## SrGa2As2O7 in R32, element: O
r²SCAN, harmonic, at constant volume results
CV(298 K) from r2SCAN harmonic phonons: 229 J/(mol K)

## Cm2SiI2 in P-3m1
r²SCAN+rVV10 results
ΔE_hull: 0.0 meV per atom
cohesive energy: 4.38 eV/atom
density of states at the Fermi level: 0.12 per eV per atom
Sommerfeld constant without mass enhancement: 0.34 ×10⁻⁴ k_B/K per atom
density ρ: 7.65 g/cm³
total magnetic moment: 14 μB per formula unit

## gupeiite (triiron silicide) (Fe3Si)
DFT (r2SCAN) results
ΔE_hull: 15 meV per atom
cohesive energy: 4.87 eV/atom
density of states at the Fermi level: 0.69 per eV per atom
Sommerfeld constant without mass enhancement: 6.48 mJ/(mol K²)
density ρ: 7.31 g/cm³
expt.: density = 7.191 g/cm³ (single crystal, 293 K)

## Y3RuPt2 in P4/mmm
DFT (r2SCAN) results
ΔE_hull: 30 meV per atom
cohesive energy: 5.99 eV/atom
density of states at the Fermi level: 0.41 per eV per atom
Sommerfeld constant without mass enhancement: 5.76 mJ/(mol K²)
density ρ: 10.21 g/cm³
spin-orbit-corrected formation energy per atom: -0.960 eV/atom

## tetragonal CdCo2Sc3 in P4/mmm, no. 123
DFT (r2SCAN) results
ΔE_hull: 0.0 meV per atom
cohesive energy: 4.11 eV/atom
density of states at the Fermi level: 0.45 per eV per atom
Sommerfeld constant without mass enhancement: 6.36 mJ/(mol K²)
density ρ: 5.70 g/cm³

## tetragonal AlFeW in I4mm, no. 107
DFT (r2SCAN) results
ΔE_hull: 117 meV per atom
cohesive energy: 5.46 eV/atom
density of states at the Fermi level: 0.43 per eV per atom
Sommerfeld constant without mass enhancement: 3.06 mJ/(mol K²)
density ρ: 10.97 g/cm³
spin-orbit-corrected formation energy per atom: -0.039 eV/atom

## monoclinic AuPt2Sr2 in C2/c, no. 15
DFT (r2SCAN) results
ΔE_hull: 36 meV per atom
cohesive energy: 4.54 eV/atom
density of states at the Fermi level: 0.27 per eV per atom
Sommerfeld constant without mass enhancement: 3.20 mJ/(mol K²)
density ρ: 10.68 g/cm³
spin-orbit-corrected formation energy per atom: -0.828 eV/atom

## cubic Mg6Sr4F19 in I23, no. 197
DFT (r2SCAN) results
ΔE_hull: 93 meV per atom
cohesive energy: 5.02 eV/atom
density of states at the Fermi level: 0.07 per eV per atom
Sommerfeld constant without mass enhancement: 4.6 mJ/(mol K²)
density ρ: 3.71 g/cm³

## V2Pd6Pt in C2/m
DFT (r2SCAN) results
ΔE_hull: 26 meV per atom
cohesive energy: 4.69 eV/atom
density of states at the Fermi level: 0.87 per eV per atom
Sommerfeld constant without mass enhancement: 18.54 mJ/(mol K²)
density ρ: 11.8 g/cm³
spin-orbit-corrected formation energy per atom: -0.286 eV/atom

## L21 AlNbNi2
DFT (r2SCAN) results
vib. entropy (50 K): 15.6 J/(mol K)
vib. entropy (100 K): 46.8 J/(mol K)
vib. entropy (200 K): 98.4 J/(mol K)
vib. entropy (298 K): 134.4 J/(mol K)
vib. entropy (600 K): 201.2 J/(mol K)
vib. entropy (1000 K): 251.6 J/(mol K)

## orthorhombic vanadia (V2O5) in Pmmn, no. 59
r²SCAN+rVV10 results
vib. entropy (50 K): 7.7 J/(mol K)
vib. entropy (100 K): 30.1 J/(mol K)
vib. entropy (200 K): 80.5 J/(mol K)
vib. entropy (298 K): 124.6 J/(mol K)
vib. entropy (600 K): 224.0 J/(mol K)
vib. entropy (1000 K): 306.6 J/(mol K)
expt.: standard entropy = 131 J/(mol K) (298 K)

## gamma-germanium(IV) nitride (Ge3N4)
r²SCAN, harmonic, at constant volume results
CV(298 K) from r2SCAN harmonic phonons: 115.5 J/(mol K)

## RaHg4 in I4/mmm
DFT (r2SCAN) results
ΔE_hull: 0.0 meV per atom
cohesive energy: 1.06 eV/atom
density of states at the Fermi level: 0.43 per eV per atom
Sommerfeld constant without mass enhancement: 5.00 mJ/(mol K²)
density ρ: 11.29 g/cm³
spin-orbit-corrected formation energy per atom: -0.419 eV/atom

## orthorhombic RhMnGe in Ima2, no. 46
DFT (r2SCAN) results
ΔE_hull: 0.0 meV per atom
cohesive energy: 4.71 eV/atom
density of states at the Fermi level: 0.37 per eV per atom
Sommerfeld constant without mass enhancement: 2.61 mJ/(mol K²)
density ρ: 8.68 g/cm³

## Rb3SbS3 in P213
r²SCAN+rVV10 results
CV,m at 50 K: 86.1 J/(mol K)
CV,m at 100 K: 129.5 J/(mol K)
CV,m at 200 K: 158.2 J/(mol K)
CV,m at 298 K: 166.6 J/(mol K)
CV,m at 600 K: 172.2 J/(mol K)
CV,m at 1000 K: 173.6 J/(mol K)

## tetragonal Al4AuPt3Ca2 in P-4m2, no. 115
DFT (r2SCAN) results
ΔE_hull: 41 meV per atom
cohesive energy: 4.89 eV/atom
density of states at the Fermi level: 0.48 per eV per atom
Sommerfeld constant without mass enhancement: 11.4 mJ/(mol K²)
density ρ: 8.44 g/cm³
spin-orbit-corrected formation energy per atom: -0.980 eV/atom

## tetragonal Zn2Rh4MgSi in P4/mmm, no. 123
DFT (r2SCAN) results
ΔE_hull: 6 meV per atom
cohesive energy: 4.55 eV/atom
density of states at the Fermi level: 0.27 per eV per atom
Sommerfeld constant without mass enhancement: 5.12 mJ/(mol K²)
density ρ: 9.28 g/cm³

## amorphous C81H19 at 2.298 g/cm³
r²SCAN+rVV10 results
remark: a learned potential made the glass
lattice vibrational entropy at room temperature: 0.570 k_B per atom
zero-point energy (ZPE): 194 meV per atom

## Co6PtPd in Fm-3m
PBEsol+DMFT results
Sommerfeld coefficient: 147.04 mJ/(mol K²)

## monoclinic Tc2Cl8F in C2/m, no. 12
r²SCAN+rVV10 results
ΔE_hull: 51 meV per atom
cohesive energy: 3.31 eV/atom
density of states at the Fermi level: 0.63 per eV per atom
Sommerfeld constant without mass enhancement: 16.2 mJ/(mol K²)
density ρ: 2.95 g/cm³

## monoclinic Pt4La2B in P2_1/m, no. 11
DFT (r2SCAN) results
ΔE_hull: 16 meV per atom
cohesive energy: 6.31 eV/atom
density of states at the Fermi level: 0.34 per eV per atom
Sommerfeld constant without mass enhancement: 5.60 mJ/(mol K²)
density ρ: 12.5 g/cm³
spin-orbit-corrected formation energy per atom: -1.022 eV/atom

## cubic InTi3N in Pm-3m, no. 221
PBEsol+DMFT results
Sommerfeld coefficient: 14.655 mJ/(mol K²)

## orthorhombic Ga9Rh4Y11 in Cmmm, no. 65
DFT (r2SCAN) results
ΔE_hull: 69 meV per atom
cohesive energy: 4.63 eV/atom
density of states at the Fermi level: 0.48 per eV per atom
Sommerfeld constant without mass enhancement: 26.9 mJ/(mol K²)
density ρ: 6.42 g/cm³

## orthorhombic UScLiS4 in Imma, no. 74
DFT (r2SCAN) results
ΔE_hull: 30 meV per atom
cohesive energy: 5.17 eV/atom
density of states at the Fermi level: 0.11 per eV per atom
Sommerfeld constant without mass enhancement: 1.82 mJ/(mol K²)
density ρ: 4.23 g/cm³
spin-orbit-corrected formation energy per atom: -1.907 eV/atom

## cubic IrCoMnGe in F-43m, no. 216
DFT (r2SCAN) results
ΔE_hull: 0.0 meV per atom
cohesive energy: 5.09 eV/atom
density of states at the Fermi level: 0.25 per eV per atom
Sommerfeld constant without mass enhancement: 2.36 mJ/(mol K²)
density ρ: 12.1 g/cm³
spin-orbit-corrected formation energy per atom: -0.339 eV/atom

## tetragonal In6Ni in P4/mmm, no. 123
DFT (r2SCAN) results
cohesive energy: 2.75 eV/atom
density of states at the Fermi level: 0.48 per eV per atom
Sommerfeld constant without mass enhancement: 7.98 mJ/(mol K²)
density ρ: 7.59 g/cm³

## monoclinic Cd3Se2S in Cc, no. 9
r²SCAN+rVV10 results
vib. entropy (50 K): 48.0 J/(mol K)
vib. entropy (100 K): 105.6 J/(mol K)
vib. entropy (200 K): 189.6 J/(mol K)
vib. entropy (298 K): 245.4 J/(mol K)
vib. entropy (600 K): 347.4 J/(mol K)
vib. entropy (1000 K): 423.0 J/(mol K)

## cubic GaRh2Zn in Fm-3m, no. 225
PBEsol+DMFT results
Sommerfeld coefficient: 2.968 mJ/(mol K²)

## orthorhombic Zn5Ag6Mg in Cmmm, no. 65
DFT (r2SCAN) results
ΔE_hull: 16 meV per atom
cohesive energy: 2.25 eV/atom
density of states at the Fermi level: 0.23 per eV per atom
Sommerfeld constant without mass enhancement: 6.5 mJ/(mol K²)
density ρ: 8.72 g/cm³

## rhombohedral titanium aluminide (TiAl) in R-3m, no. 166
PBEsol+DMFT results
Sommerfeld coefficient: 7.124 mJ/(mol K²)

## tetragonal InRh5La2Si2 in P4/mbm, no. 127
DFT (r2SCAN) results
ΔE_hull: 79 meV per atom
cohesive energy: 5.57 eV/atom
density of states at the Fermi level: 0.26 per eV per atom
Sommerfeld constant without mass enhancement: 6.1 mJ/(mol K²)
density ρ: 8.95 g/cm³

## tetragonal NiCo2W in I-4m2, no. 119, (100)-oriented surface, slab thickness = 7.1 Å
PBEsol+DMFT results
Sommerfeld coefficient: 34.380 mJ/(mol K²)